Compound, Symmetry, Case, Method, Remark, Result
Ga2Se5, I4/m, at 600 K, r2SCAN+rVV10, -, percentage ratio of third-order to harmonic forces under classical thermal sampling 23; 4ph percentage of the scattering rate of heat-carrying modes 17; percentage contribution of tunneling to thermal conductivity 9
C4H2CsN3O4, P21/c, -, r2SCAN+rVV10, -, electron mass 2° off the c-axis 1.8 m₀; electron effective mass along b 2.8 m₀; electron effective mass m* along a direction tilted 2° from the reciprocal axis a* 9.4 m₀
B4S7Sr (0 1 0) surface, Pmn21, "terminated by 2 S, with SrB2S beneath, from the bulk band edges", DFT-HSE06, -, valence band maximum below the vacuum level 6.26 eV
Pd3Te8, R-3, at 8 GPa, DFT-r2SCAN, -, theoretical band-gap energy 0.00 eV
CCr2Si2Tb, P4/mmm, -, DFT-r2SCAN, 4f moments left out, net spin moment 0.00 μB/atom
Cu2O4Sc, C2/c, at 600 K, DFT-r2SCAN, -, percentage ratio of third-order to harmonic forces under classical thermal sampling 23; 4ph percentage of the scattering rate of heat-carrying modes 6; percentage contribution of tunneling to thermal conductivity 10
CoInMnNi, F-43m, -, DFT-r2SCAN, -, wavelength at the reflectance minimum 500 nm; R at the reflectance dip 38 %
nickel metaphosphate (NiP2O6), C2/m, on the lattice of NiV2O6, PBEsol+DMFT, -, highest long-lived on-site d-electron moment in the paramagnetic (PM) phase 1.859 Bohr magnetons; largest unscreened (instantaneous) d-shell local moment 1.898 Bohr magnetons
Br2Te2Tl2U, P-1, -, r2SCAN+rVV10, -, abs(m_spin) on U (SOC) 1.84 Bohr magnetons
CrCsO4Tl, P21/m, -, DFT-r2SCAN, -, effective hole mass parallel to a 0.53 m₀; hole effective mass along the b axis 2.4 m₀; hole effective mass perpendicular to the ab plane 10 m₀
Ag2F4Ni, Pbam, -, DFT-HSE06, -, high-frequency dielectric constant 3.00; refractive index 1.73; optical birefringence 0.015; sub-bandgap reflectance 0.072; clamped-ion polarisability 8.62 Å³ per formula unit
Al4AsTe3, I4/mmm, -, DFT-HSE06, -, heat of formation -0.25 eV per atom
MoP5Ta2Zr2, P-6m2, -, LDA+SOC, -, "near-Fermi-level density of states (DOS, window half-width ≈ 0.2 eV) 0.607 states/eV per atom"
AuBaGeZn2, I4mm, -, DFT-r2SCAN, "metallic, and in good metals electrons carry most of the heat", electronic part of the thermal conductivity at 300 K derived from the electrical resistivity via the W–F law 31 W m-1 K-1; Pugh's ductility index (B/G) 2.09; speed of sound (longitudinal) 3.60 km/s; shear-wave speed cs 1.95 km/s; mean sound velocity vm 2.17 km/s; Debye temperature (ΘD) 231 K; amorphous limit of the lattice thermal conductivity 0.53 W m-1 K-1
AlAu2Mg, P4/mmm, -, DFT-r2SCAN, -, θD^el 226.3 K
C19H12N2O2, C2221, -, r2SCAN+rVV10, -, E_hull 230 meV atom⁻¹; cohesive energy of the solid 5.48 eV per atom; ρ_calc 1.49 g/cm^3